Simulation summary

r²SCAN+rVV10 run on BaPdPtBi2 in P21/m finished: unit-cell volume = 260.0 Å³, number of atoms in the cell = 10
r²SCAN run on CaMg7O8 in P3m1 finished: cell volume (16 atoms) = 198.5 Å³
r²SCAN run on ZnMnPd6 in P4/mmm finished: volume of the unit cell = 117.9 Å³, number of formula units Z = 1, volume per atom = 14.74 Å³
PBE run on VMn3O8 in Pmmm finished: cell volume V (12 atoms) = 114.8 Å³